Task: estimate the PBEsol result for GaPO$_{4}$ (C2/m).
Answer: volume of the conventional unit cell (24 atoms) 275.0 Å³

Q: What does r²SCAN give for BaFeTeO6 (P312)?
A: The volume of the conventional unit cell (Z = 1) is 133.7 Å³.

Task: estimate the r²SCAN result for Si$_{3}$O$_{6}$S (P2$_{1}$).
Answer: volume of the conventional unit cell 614.4 Å³, number of formula units Z 4 and volume per atom 15.36 Å³

Task: estimate the r2SCAN+U result for NiAl$_{3}$V$_{4}$O$_{16}$ (P$\bar{1}$).
Answer: volume of the conventional unit cell 260.9 Å³ and number of formula units Z 1

Q: What does r²SCAN give for rhombohedral ScCuO$_{2}$?
A: The volume of the conventional unit cell (hexagonal axes) is 153.9 Å³ and the number of formula units Z is 3.

Task: estimate the PBEsol result for InGaP2 (P3m1).
Answer: volume of the conventional unit cell 90.41 Å³ and number of atoms in the cell 4

Q: What does PBE give for ScIn3O6 (R3)?
A: The volume of the conventional unit cell (hexagonal axes, 30 atoms) is 387.4 Å³.

Q: What does HSE06 give for Zr$_{3}$TaV$_{4}$Ge$_{4}$ (I4mm)?
A: The volume of the conventional unit cell (Z = 2) is 389.2 Å³ and the volume per atom is 16.22 Å³.

Q: What does PBEsol give for In$_{2}$Ga$_{3}$AlSbAs$_{5}$ (Cm)?
A: The volume of the conventional unit cell is 610.1 Å³ and the number of atoms in the cell is 24.

Q: What does GFN1-xTB (tight binding) give for InAl$_{3}$AsP$_{3}$ (Cm)?
A: The volume of the conventional unit cell is 360.3 Å³ and the number of formula units Z is 2.

Task: estimate the rSCAN result for MgCd$_{2}$Sn (P4/mmm).
Answer: volume of the conventional unit cell (Z = 1) 90.43 Å³

Q: What does LDA give for RuGe (Pm$\bar{3}$m)?
A: The volume of the conventional unit cell (Z = 1) is 26.42 Å³ and the volume per atom is 13.21 Å³.

Task: estimate the r2SCAN+rVV10 result for Na$_{2}$Zr$_{8}$N$_{9}$ (R$\bar{3}$m).
Answer: volume of the conventional unit cell (hexagonal axes) 751.8 Å³ and number of atoms in the cell 57

Task: estimate the r2SCAN+rVV10 result for Tb$_{2}$In$_{3}$Pb$_{3}$ (Pmmm).
Answer: volume of the conventional unit cell 208.7 Å³, number of atoms in the cell 8 and volume per atom 26.09 Å³

Task: estimate the r²SCAN result for AgNbO$_{3}$ (Cmcm).
Answer: volume of the conventional unit cell 484.4 Å³ and number of atoms in the cell 40

Q: What does MACE-MPA-0 (machine-learned potential) give for LiNbS$_{3}$ (R3c)?
A: The volume of the conventional unit cell (hexagonal axes) is 589.0 Å³, the number of formula units Z is 6 and the volume per atom is 19.63 Å³.

Q: What does r²SCAN give for Li$_{2}$Te (Pn$\bar{3}$m)?
A: The volume of the conventional unit cell is 217.3 Å³ and the number of atoms in the cell is 6.

Q: What does PBEsol give for Zr$_{4}$Cu$_{3}$ (I4/mmm)?
A: The volume of the conventional unit cell (14 atoms) is 247.0 Å³.

Q: What does LDA give for NaCa$_{4}$B$_{3}$N$_{6}$ (Im$\bar{3}$m)?
A: The volume of the conventional unit cell (Z = 2) is 360.0 Å³.

Task: estimate the PBEsol result for IrNiSi (P4/nmm).
Answer: volume of the conventional unit cell (6 atoms) 73.18 Å³ and volume per atom 12.20 Å³

Q: What does r2SCAN+rVV10 give for CsCuWTe4 (I-4)?
A: The volume of the conventional unit cell is 476.8 Å³ and the number of formula units Z is 2.

Q: What does r²SCAN give for Pb3Cd2Se5 (C2/m)?
A: The volume of the conventional unit cell is 538.6 Å³ and the number of atoms in the cell is 20.

Q: What does TM give for Sc$_{5}$GaN$_{6}$ (Cm)?
A: The volume of the conventional unit cell (Z = 2) is 336.6 Å³.

Task: estimate the LDA result for AgInGeSe$_{4}$ (I$\bar{4}$).
Answer: volume of the conventional unit cell (14 atoms) 345.1 Å³